Computed values

With r²SCAN+U+rVV10, we obtain for murdochite-type Ni₆MnO₈ a unit cell volume of 573.0 Å³ and a number of atoms in the cell of 60.
Calculations on Pb5Au2O8 [I4/mmm] with MACE-MPA-0 (machine-learned potential) yield a cell volume (30 atoms) of 495.2 Å³.
With r2SCAN, we obtain for Bi₄V₂O₁₁ [P2₁/c, no. 14] a unit-cell volume (Z = 2) of 491.3 Å³.
Calculations on C₁₇H₁₃BrClNO [P-1, no. 2] with r²SCAN+rVV10 yield a volume of the conventional unit cell (68 atoms) of 684.8 Å³.
Calculations on CsTaO₂F₂ [P-62m, no. 189] with r2SCAN yield a unit cell volume (Z = 3) of 324.4 Å³.
With HSE06, we obtain for Ba₄MgSn [P4/mmm, no. 123] a unit cell volume of 295.1 Å³ and a number of atoms in the cell of 6.
Calculations on MgSb₂ [Pna2₁, no. 33] with WC yield a conventional cell volume (Z = 4) of 431.5 Å³.
Calculations on Ta₂W₂Co [I4/mmm, no. 139] with PET-OMat-S (machine-learned potential) (remark: not the ground state) yield a unit-cell volume (Z = 2) of 159.2 Å³.
Calculations on Sc4AsTe4 [I4/m] with PET-OMat-S (machine-learned potential) yield a unit cell volume of 486.0 Å³ and a number of atoms in the cell of 18.
With SCAN+rVV10, we obtain for KGaTe₂ [I4/mcm, no. 140] a conventional cell volume (Z = 4) of 504.6 Å³ and a volume per atom of 31.54 Å³.
Calculations on Y4ScP5 [I4/m] with r2SCAN yield a cell volume V of 443.2 Å³ and a number of atoms in the cell of 20.
Calculations on MnTe5 [P2/m] with r2SCAN yield a conventional cell volume of 190.4 Å³ and a number of formula units Z of 1.
With PBEsol, we obtain for ordered MgS₀.₂₅Se₀.₅Te₀.₂₅ [C222, no. 21] a volume of the conventional unit cell (48 atoms) of 1285 Å³ and a volume per atom of 26.77 Å³.
With r2SCAN, we obtain for ZrV₂Te₄ [Cm, no. 8] a cell volume of 367.5 Å³ and a number of atoms in the cell of 14.
Calculations on niobium diselenide [P6₃/mmc, no. 194] with SCAN+rVV10 yield a unit cell volume (12 atoms) of 262.7 Å³ and a volume per atom of 21.89 Å³.
With LDA, we obtain for AuSi₄Sb₂ [C2/m, no. 12] a cell volume (14 atoms) of 290.4 Å³.
Calculations on CuHg(SeO₃)₂ [P2₁/c, no. 14] with BLYP (remark: it relaxed far from the starting structure) yield a volume of the conventional unit cell (Z = 4) of 1775 Å³ and a volume per atom of 44.38 Å³.
Calculations on La₆Sb₂Bi₃As [C2, no. 5] with PET-OMat-S (machine-learned potential) yield a cell volume of 841.4 Å³ and a number of atoms in the cell of 24.
With vdW-DF3-opt2, we obtain for In₂Al₃P₅ [I-4m2, no. 119] a volume of the conventional unit cell of 452.3 Å³ and a number of formula units Z of 2.
Calculations on LaCu₂ [P6/mmm, no. 191] with PBEsol yield a cell volume of 58.37 Å³ and a number of atoms in the cell of 3.
Calculations on Mg₂MnAsN [P4/mmm, no. 123] with r2SCAN yield a unit cell volume of 73.40 Å³ and a number of atoms in the cell of 5.
With PBEsol, we obtain for SrBaZr₂O₆ [P4/mmm, no. 123] a unit-cell volume of 143.7 Å³, a number of formula units Z of 1 and a volume per atom of 14.37 Å³.
With r2SCAN, we obtain for Sr₁₆Nb₇AsO₂₄N₈ [Amm2, no. 38] a volume of the conventional unit cell (Z = 2) of 1635 Å³.
Calculations on NbNi2B2 [Pmmn] with r2SCAN yield a cell volume (Z = 2) of 101.0 Å³ and a volume per atom of 10.10 Å³.